DFT results

Calculations on SrAuCuSi2 (I-4m2) (uniaxial strain ∥ [001]: +0.8%) with DFT-r2SCAN yield a lattice parameter a of 4.272 Å, a c lattice constant of 10.20 Å, a density of 7.214 g cm⁻³, a mean NN distance of 2.626 Å, a minimum distance from Sr to its nearest neighbors of 3.254 Å and a maximum first-shell bond length around strontium of 3.326 Å.